DFT results

With r2SCAN+U, we obtain for AgZnNiF$_{6}$ (10-2) (space group C2/c) (F termination above 2 F, F, AgZnNi and 2 F) an unoccupied surface-state position below the conduction band edge of 0.50 eV and a mean tensile surface stress (τ$_{11}$ + τ$_{22}$)/2 of 0.5 N/m.